compound & space group & theory & remark & result \\
\hline
h-TiAl$_{2}$ & - & r²SCAN+D3(BJ)-ATM & - & conventional cell volume 186.2 Å³; number of atoms in the cell 12 \\
ZnAu$_{3}$GaSe$_{4}$ & Cm & r²SCAN+rVV10 & - & unit-cell volume 3250 Å³; number of atoms in the cell 144 \\
Mg$_{2}$Si$_{2}$As$_{3}$P & C2 & r²SCAN & - & conventional cell volume 363.5 Å³; number of formula units Z 2 \\
ThCu2H2 & P6/mmm & r²SCAN & - & unit cell volume (Z = 1) 61.36 Å³; volume per atom 12.27 Å³ \\
Pb$_{3}$Se$_{2}$Te & C2/m & PBE & - & volume of the conventional unit cell (24 atoms) 761.2 Å³ \\
molybdenum diarsenide & P6$_{3}$/mmc & r²SCAN-L & - & volume of the unit cell 116.3 Å³; number of formula units Z 2 \\
Nb$_{8}$Au & I4/mmm & vdW-DF2 & - & unit cell volume (Z = 2) 347.0 Å³ \\
Cs$_{2}$BrCl & R$\bar{3}$m & MACE-MPA-0 (machine-learned potential) & - & unit cell volume (hexagonal axes) 557.7 Å³; number of formula units Z 3 \\
hafnium titanate & Pc & MACE-MPA-0+D3(BJ) (machine-learned potential) & - & volume of the conventional unit cell (12 atoms) 130.4 Å³ \\
Ag$_{2}$HfGeO$_{5}$ & P4/nmm & r²SCAN & - & cell volume 255.1 Å³; number of atoms in the cell 18 \\
ZrNi$_{2}$ & Fd$\bar{3}$m & PET-MAD-S 1.6 (machine-learned potential) & - & unit cell volume 332.0 Å³; number of formula units Z 8; volume per atom 13.84 Å³ \\
CaYCu$_{2}$Ga$_{4}$ & Amm2 & r²SCAN & - & conventional cell volume (Z = 2) 283.8 Å³ \\
RbNaS & P4/nmm & r²SCAN+D3(BJ)-ATM & - & volume of the unit cell (6 atoms) 163.2 Å³ \\
PdAg$_{2}$ & Immm & EAM (force field) & - & cell volume V (6 atoms) 96.58 Å³; volume per atom 16.10 Å³ \\
LiMnPO4 & Cmcm & PBE & - & cell volume V 299.3 Å³; number of formula units Z 4 \\
BaSnTi$_{2}$O$_{6}$ & P4/mmm & SevenNet-l3i5 (machine-learned potential) & - & unit cell volume 127.8 Å³; number of atoms in the cell 10 \\
CdAu$_{4}$As$_{2}$ & R$\bar{3}$m & r²SCAN & doubtful: it relaxed to a cell whose proportions differ from the given one's by over 8% & unit cell volume (hexagonal axes, 21 atoms) 409.6 Å³ \\
CsLuCd$_{2}$Te$_{4}$ & P3m1 & r²SCAN & - & volume of the unit cell 296.6 Å³; number of atoms in the cell 8 \\
Cs$_{2}$RbMg$_{12}$As$_{9}$ & Cmmm & PBEsol & - & volume of the conventional unit cell 1258 Å³; number of atoms in the cell 48 \\
Mg$_{4}$La$_{4}$CdHg$_{3}$In$_{4}$ & P$\bar{4}$3m & r²SCAN & - & unit cell volume 419.5 Å³; number of formula units Z 1 \\
V$_{3}$O$_{4}$ & Fdd2 & r²SCANh & - & unit cell volume 565.6 Å³; number of atoms in the cell 56 \\
WRuAl & P3112 & PBEsol & - & volume of the unit cell (9 atoms) 129.7 Å³; volume per atom 14.41 Å³ \\
CaZrAsBr & Pmmm & PBEsol & - & volume of the unit cell (4 atoms) 89.59 Å³ \\
AlTi$_{4}$W$_{5}$ & P4/mmm & PBEsol & - & unit-cell volume (Z = 1) 154.2 Å³ \\
AlB2-type titanium diboride & - & PBEsol & - & unit-cell volume (Z = 1) 25.15 Å³ \\
In$_{2}$SeS & P$\bar{6}$m2 & PBE+D3(BJ) & - & volume of the conventional unit cell 221.2 Å³; number of atoms in the cell 8 \\
LaCdSbS & R$\bar{3}$m & PBEsol & - & unit-cell volume (hexagonal axes, Z = 6) 665.6 Å³; volume per atom 27.73 Å³ \\
mercury telluride & P6$_{3}$/mmc & optPBE-vdW & - & volume of the unit cell 150.6 Å³; number of formula units Z 2; volume per atom 37.66 Å³ \\
orthorhombic distrontium germanide & Pnma & r²SCAN & - & volume of the conventional unit cell (12 atoms) 404.2 Å³ \\
LiZnVO4 & Imma & r²SCAN & - & unit cell volume (28 atoms) 281.1 Å³ \\
BiFe$_{2}$SbO$_{6}$ & Cmc2$_{1}$ & r²SCAN+U & - & unit-cell volume (40 atoms) 543.6 Å³ \\
Sc2Ga3AlN6 & Cm & PBEsol & - & unit cell volume 291.8 Å³; number of formula units Z 2 \\